Simulation summary

## monoclinic gallium(II) sulfide (GaS) (C2/m)
DFT (r2SCAN) results
r2SCAN Eg w/o SOC: 2.26 eV
experiment: GaS (hexagonal, P63/mmc): band gap = 2.59 eV (indirect)

## monoclinic FrTl4F5 (C2/m)
DFT (r2SCAN) results
r2SCAN Eg w/o SOC: 3.37 eV

## tetragonal Mg14CdZnO16 (P4/mmm)
DFT (r2SCAN) results
r2SCAN Eg w/o SOC: 3.64 eV

## tetragonal Ag2MgGeSe4 (I-4)
DFT (r2SCAN) results
r2SCAN Eg w/o SOC: 1.02 eV

## hexagonal aluminum selenite (Al2(SeO3)3) (P6_3/m)
DFT (r2SCAN) results
r2SCAN Eg w/o SOC: 5.34 eV

## Cs3NaHg2F8 (P-3m1)
DFT (r2SCAN) results
r2SCAN Eg w/o SOC: 3.37 eV

## orthorhombic K2P3 (Fmmm)
DFT (r2SCAN) results
r2SCAN Eg w/o SOC: 0.91 eV

## LiMg2ScS4 (P2/m)
DFT (r2SCAN) results
r2SCAN Eg w/o SOC: 1.71 eV

## triclinic GaS2 (P-1)
DFT (r2SCAN) results
r2SCAN Eg w/o SOC: 1.42 eV

## monoclinic Ba2ZnB2S6 (C2/m)
DFT (r2SCAN) results
r2SCAN Eg w/o SOC: 1.43 eV

## LiAgCu2Cl4 (I-42m)
DFT (r2SCAN) results
r2SCAN Eg w/o SOC: 1.40 eV

## Rb2Pd3PtO6 (R-3m)
DFT (r2SCAN) results
r2SCAN Eg w/o SOC: 1.27 eV

## orthorhombic Ca2LaGeS4Cl3 (Cmc2_1)
DFT (r2SCAN) results
r2SCAN Eg w/o SOC: 2.86 eV

## triclinic C16H24CaN6O10S4 (P-1)
DFT (r2SCAN) results
r2SCAN Eg w/o SOC: 2.84 eV

## triclinic C12H14ClN5O4 (P-1)
DFT (r2SCAN) results
r2SCAN Eg w/o SOC: 3.04 eV

## orthorhombic NaLi2AsO4 (Pmn2_1)
DFT (r2SCAN) results
r2SCAN Eg w/o SOC: 4.94 eV

## trigonal MgHg4S5 (P3m1)
DFT (r2SCAN) results
r2SCAN Eg w/o SOC: 0.22 eV

## Cu2HgSiSe3S (Cm)
DFT (r2SCAN) results
r2SCAN Eg w/o SOC: 0.37 eV

## trigonal arsenic triselenide (As2Se3) (P-3m1)
DFT (r2SCAN) results
r2SCAN Eg w/o SOC: 0.67 eV
experiment: As2Se3 (amorphous): optical gap = 1.73 eV (optical absorption and reflectivity)

## orthorhombic GaRhS3 (Pnma)
DFT (r2SCAN) results
r2SCAN Eg w/o SOC: 1.72 eV

## monoclinic C10H20N2O8 (Pc)
DFT (r2SCAN) results
r2SCAN Eg w/o SOC: 5.24 eV

## tetragonal MgIn2Po4 (I-42m)
DFT (r2SCAN) results
r2SCAN Eg w/o SOC: 0.32 eV

## orthorhombic RbV2SbO8 (Pnma)
DFT (r2SCAN) results
r2SCAN Eg w/o SOC: 3.42 eV

## monoclinic Cu2Zn(SO3)2·2H2O (P2_1/c)
DFT (r2SCAN) results
r2SCAN Eg w/o SOC: 4.05 eV